First-principles data

## SiNbCN [R3m]
PBEsol results
cell volume (hexagonal axes): 112.3 Å³
number of atoms in the cell: 12